Within r²SCAN + spin-orbit coupling, RaYCuSe3 (Cmcm) is found to have a r2SCAN gap with the coupling of 1.23 eV. Mg substituting for Ga in β-Ga$_{2}$O$_{3}$ was studied in the study of a defect (r²SCAN, along one configuration coordinate), where its width of the defect's emission band at half its height, at 300 K equals 0.65 eV and its defect's Huang-Rhys factor equals 20.3. Within r2SCAN, Ce$_{3}$Cr$_{2}$N$_{6}$ (I4/mmm) is found to have a plasma frequency of 1.37 eV, a rms Fermi velocity of 1.17 ×10⁵ m/s, a resistivity times mean free path of 35.1 ×10⁻¹⁶ Ω m², a lowest plasma frequency of 0.48 eV, a highest plasma frequency of 1.64 eV and a resistivity times mean free path along best axis of 24.5 ×10⁻¹⁶ Ω m². Within PBEsol+D3(BJ), PbSi$_{7}$C$_{8}$ (F-43m) (remark: doubtful: it includes the strain energy of another functional's geometry) is found to have a formation energy of 0.0 eV/atom. Ba$_{2}$Al$_{2}$O$_{5}$ (I-42m) was studied in PBEsol, where its mean electronic relative permittivity equals 3.955, its long-wavelength refractive index (mean over directions) equals 1.989 and its birefringence (extraordinary less ordinary index) equals 0.001. O and Te on each other's sites in Te2O5 (P21) (charge: 0) was studied in r2SCAN (remark: ends as another defect, in which an exchanged atom lies far from the site that it was given), where its energy to exchange two nearby atoms equals 6.73 eV. TlBa$_{2}$O$_{3}$Br (P4/nmm) was studied in r²SCAN shifted to the HSE06 gap, where its refractive index at long wavelengths equals 2.10, its electronic permittivity equals 4.41, its refractive index at 589 nm equals 2.28, its birefringence at long wavelengths equals 0.044, its birefringence at 589 nm equals 0.020 and its onset of direct absorption at 1 per μm equals 2.25 eV. CaLa$_{2}$Si$_{2}$ (P4/mbm) was studied in r2SCAN (remark: metallic, and in good metals electrons carry most of the heat), where its bulk over shear modulus equals 1.36, its longitudinal sound speed equals 5.11 km/s, its transverse sound speed equals 3.12 km/s, its mean sound speed equals 3.44 km/s, its Debye temperature equals 339 K and its minimum lattice thermal conductivity equals 0.69 W/(m K).